| Crystal | Symmetry | Method | Result |
|---|---|---|---|
| Sc5SbAs4 | Immm | HSE06 | cell volume V 428.0 Å³; number of formula units Z 2 |
| YCoC2 | Amm2 | r2SCAN | cell volume V 95.44 Å³; number of atoms in the cell 8 |
| tetragonal LiZn₂PCl₂ | #119 | HSE06 | cell volume V (12 atoms) 260.8 Å³; volume per atom 21.73 Å³ |
| tetragonal ZrNi₂P₂ (zirconium nickel phosphide) | #139 | optPBE-vdW | cell volume V (10 atoms) 133.8 Å³ |
| tetragonal Sn₅SSe₃Te | #107 | PBEsol | cell volume V 539.4 Å³; number of formula units Z 2; volume per atom 26.97 Å³ |
| Cu3SbSe4 | Amm2 | r2SCAN | cell volume V (16 atoms) 348.2 Å³ |
| tetragonal AgAlSiSe₄ | #82 | r²SCAN+rVV10 | cell volume V (Z = 2) 338.7 Å³ |
| orthorhombic Rh-Pd-Bi compound Rh₂Pd₃Bi₄ | #63 | r²SCAN+rVV10 | cell volume V (72 atoms) 1471 Å³ |
| NbReS4 | P-6m2 | rev-vdW-DF2 | cell volume V 110.2 Å³; number of atoms in the cell 6 |
| TiAl2GaO6 | R3 | PBEsol | cell volume V (hexagonal axes, 30 atoms) 281.7 Å³; volume per atom 9.390 Å³ |
| SrAg5 | F-43m | LDA | cell volume V 460.9 Å³; number of formula units Z 4 |
| orthorhombic Cu₂TiS₂Te | #44 | PBEsol | cell volume V 244.4 Å³; number of formula units Z 2 |
| tetragonal AgBiCrMoO₈ | #82 | MACE-MPA-0 (machine-learned potential) | cell volume V (24 atoms) 329.3 Å³; volume per atom 13.72 Å³ |
| tetragonal Zr-Mo compound Zr₄Mo₃ | #139 | N12 | cell volume V 266.8 Å³; number of formula units Z 2 |
| trigonal Co-Ni-Cu compound CoNi₄Cu₃ | #156 | PBEsol | cell volume V 85.83 Å³; number of atoms in the cell 8; volume per atom 10.73 Å³ |
| Rb2Zn3(SeO3)4 | P21/c | PBE0 | cell volume V (Z = 4) 1541 Å³ |
| tetragonal Y-Ni-Al compound YNiAl₅ | #123 | PBEsol | cell volume V 118.7 Å³; number of atoms in the cell 7 |
| tetragonal Mn₁₁Si₉N₂₀ | #82 | r2SCAN | cell volume V 849.6 Å³; number of formula units Z 2; volume per atom 10.62 Å³ |
| trigonal In₂BAlN₄ | #156 | PBEsol | cell volume V 94.37 Å³; number of formula units Z 1 |
| BaMg3Te4 | P4/mmm | MACE-MPA-0 (machine-learned potential) | cell volume V (8 atoms) 257.4 Å³ |
| orthorhombic KSbO₂ | #57 | r²SCAN+rVV10 | cell volume V 318.2 Å³; number of formula units Z 4 |
| tetragonal perovskite BaTiO₃ | - | r2SCAN | cell volume V 64.66 Å³; number of formula units Z 1 |
| Ga5AlN6 | P3m1 | PET-OMAD-S (machine-learned potential) | cell volume V (Z = 1) 134.7 Å³ |
| hexagonal Ta-Fe compound TaFe₂ | #194 | BLYP | cell volume V (Z = 4) 161.5 Å³ |